Crystal & Symmetry & System & Method & Remark & Result \\
\hline
Ba2Au12Ga7 & P-3 & - & r2SCAN & - & density of states at the Fermi level with spin-orbit coupling 0.42 per eV per atom \\
orthorhombic CrCoP & Pnma & - & r2SCAN & - & fractional change in magnetic moment per fractional change in volume 1.72 \\
monoclinic SrSc$_8$As$_4$Se$_6$ & P2/m & - & r2SCAN & - & K$_0$ 66 GPa \\
monoclinic YSeO$_3$F & P2$_1$/m & - & r2SCAN+D3(BJ)-ATM & - & minimum optical phonon frequency ω$_{min}$ at the Γ point (imaginary modes negative) 48.87 cm^-1; ε$_∞$ (isotropic average) 2.830; directionally averaged long-wavelength refractive index 1.682 \\
monoclinic Rb$_6$I$_2$Br$_3$ & C2/m & - & r2SCAN+rVV10 & - & electron population outside the atomic regions per formula unit 0.48 \\
orthorhombic Y$_2$Rh$_2$Zn(1 0 0) surface & Immm & 10.2 Å thick & r2SCAN+D3(BJ) & doubtful & electronic DOS in a window of about ±0.2 eV centered on the Fermi energy 0.514 states/eV per atom \\
glassy ZnO–GeO$_2$ (79 mol% ZnO, 21 mol% GeO$_2$) & - & - & r2SCAN+rVV10 & a learned potential made the glass & electronic dielectric constant 3.84; static dielectric constant ε$_0$ 11.6 \\
monoclinic MgV$_8$O$_{20}$ & Pm & - & r2SCAN+U+rVV10 & without LO-TO splitting & maximum zone-center phonon frequency (no LO-TO splitting) 1088 cm^-1 \\
TiGaB & P-6m2 & -0.5% biaxial strain in the (0001) plane & r2SCAN & - & electronic DOS in a window of about ±0.2 eV centered on the Fermi energy 0.145 states/eV per atom; strain energy 0.880 meV atom⁻¹; average in-plane stress (tensile positive) -2.363 GPa \\
orthorhombic CdZnAsI & Pna2$_1$ & - & r2SCAN+rVV10 & - & cell volume per atom 30.0 Å³/atom \\
monoclinic Bi$_2$(SO$_4$)$_3$ & C2/c & - & HSE06 & without LO-TO splitting & maximum zone-center phonon frequency (no LO-TO splitting) 1236 cm^-1 \\
monoclinic NiIr$_3$O$_6$(1 1 $\bar{1}$) surface & P2/m & top layer O, then 2 O & r2SCAN & - & local magnetic moment of the topmost Ni atoms 1.53 Bohr magnetons \\
orthorhombic Mo$_3$Ni$_{11}$C$_2$(0 1 0) surface & Cmmm & slab: large & RPBE & - & E$_{ad}$ of H using RPBE -0.20 eV; RPBE E$_{ad}$(CO) -0.64 eV; H adsorption energy minus CO adsorption energy (RPBE) 0.44 eV \\
orthorhombic LaZr$_2$F$_{11}$ & Ibam & mobile electrons & r2SCAN + spin-orbit coupling & - & thermopower at 300 K for a doping level of 1e+18 cm⁻³ -691 μV/K; thermopower at 300 K for a doping level of 1e+19 cm⁻³ -493 μV/K; thermopower at 300 K for a doping level of 1e+20 cm⁻³ -295 μV/K; thermopower at 300 K for a doping level of 1e+21 cm⁻³ -107 μV/K \\
MnB2O4 & P21/c & - & r2SCAN+U and HSE06 & - & largest ω$_{LO}$ among the polar modes 1212 cm^-1 \\
delafossite PtCoO$_2$(0001) on orthorhombic Si$_2$N$_2$O(100) & - & - & r2SCAN+rVV10 & - & shortest nearest-neighbour distance across the interface 2.00 Å \\
cubic Rh$_2$NbIn & Fm$\bar{3}$m & - & r2SCAN & - & average Bader charge of Rh -0.91 e; average Bader charge of Nb 1.35 e; average Bader charge of In 0.47 e \\
monoclinic BaCdPuO$_5$ & C2/c & - & HSE06 & - & calculated min. direct gap 2.55 eV \\
monoclinic SbAsO$_4$ & P2$_1$/m & hole carriers & HSE06 + spin-orbit coupling & - & highest power factor normalised by the relaxation time at 300 K 24 ×10¹⁰ W/(m K² s); highest power factor normalised by the relaxation time at 600 K 55 ×10¹⁰ W/(m K² s); highest power factor normalised by the relaxation time at 900 K 79 ×10¹⁰ W/(m K² s) \\
monoclinic HfZrSe$_2$Te$_2$ & C2/m & - & r2SCAN+D3(BJ) & - & E$_f$ -1.28 eV per atom \\
TiNb4Zn & P4/mmm & - & r2SCAN & - & hyperbolic spectral bandwidth Δ(ħω) 0.00 eV; mean ε2 over 800–2500 nm (interband only, no Drude term) 55 \\
monoclinic BiCo$_3$O$_8$ & C2/m & - & HSE06 & - & max. abs. magnetic moment per Co atom (within atomic spheres) 1.03 Bohr magnetons \\
rhombohedral IrPd$_3$Al$_4$ & R3 & - & r2SCAN & metallic, and in good metals electrons carry most of the heat & B/G ratio 2.62; longitudinal speed of sound 5.50 km s⁻¹; transverse speed of sound 2.76 km s⁻¹; average elastic wave velocity v$_m$ 3.10 km s⁻¹; Debye temp. 380 K; theoretical minimum κ$_L$ 1.0 W/m·K \\
orthorhombic TbAsSe & Pnma & - & r2SCAN & - & Tb root mean square displacement (1D RMSD) at 298 K 0.076 Å; As root mean square displacement (1D RMSD) at 298 K 0.084 Å; Se root mean square displacement (1D RMSD) at 298 K 0.076 Å \\
ζ-Fe2N-type W$_2$C(101) on a tetragonal La$_2$O$_2$Te(101) substrate & - & - & r2SCAN+rVV10 with HSE06 band edges & this method failed a lab check: a barrier's change between two metals on one substrate & electron injection barrier 0.636 eV; hole injection barrier 1.98 eV \\
orthorhombic LiAgPuO$_4$ & Imma & - & r2SCAN+U & - & Ag local moment -0.04 Bohr magnetons; Pu local moment 1.86 Bohr magnetons \\
triclinic Ga$_2$Si$_2$S$_3$O$_3$ & P1 & - & optB88-vdW & - & cell volume per atom 16.4 Å³/atom \\
monoclinic Rb$_2$Hg$_2$PdCl$_8$ & C2/m & - & r2SCAN+rVV10 & - & vibrational free energy F$_{vib}$ at T = 50 K 24 meV atom⁻¹; vibrational free energy F$_{vib}$ at T = 100 K 16 meV atom⁻¹; vibrational free energy F$_{vib}$ at T = 200 K -12 meV atom⁻¹; vibrational free energy F$_{vib}$ at T = 298 K -51 meV atom⁻¹; vibrational free energy F$_{vib}$ at T = 600 K -214 meV atom⁻¹; vibrational free energy F$_{vib}$ at T = 1000 K -491 meV atom⁻¹ \\
rhombohedral ScInS$_2$ & R$\bar{3}$m & - & r2SCAN & - & hydrostatic pressure coefficient of the energy gap -35.8 meV/GPa; calculated band gap volume deformation potential 1.87 eV; calculated dE_g^dir/d ln V 2.98 eV; bulk modulus 52.4 GPa \\
monoclinic CuCoS$_4$ & P2$_1$/c & - & r2SCAN & - & Co quadrupolar coupling magnitude 23.3 MHz; Co NQR frequency ν$_{NQR}$ (highest line) 4.91 MHz \\
orthorhombic Zr$_4$CO & Pnc2 & - & r2SCAN & - & ħω_p (intraband, unscreened) 2.22 eV; minimum Drude plasma frequency over polarization directions 1.91 eV; lowest plasmon frequency 16.58 eV; opaque-surface solar absorptance α$_{sol}$ 48 %; luminous transmittance T$_{lum}$ for a 10 nm thin film 30 %; hyperbolic spectral bandwidth Δ(ħω) 0.00 eV \\
orthorhombic K$_2$PdP$_2$S$_6$ & Pnma & - & r2SCAN+rVV10 & - & E_above_hull 0.0 meV atom⁻¹; cohesive energy E$_c$ 3.70 eV per atom; density 2.67 g/cm3 \\